Simulation summary

Crystal & Space group & System & Method & Lowest zone-centre optic mode frequency (negative when imaginary) [1/cm] \\
\hline
Mg2Si2PSbAs2 & C2 & -3% biaxial strain in the (001) plane & PBEsol & 57.44 \\
Zr2TaRu6In3 & Cmmm & - & PET-OMAD-S (machine-learned potential) & 102.8 \\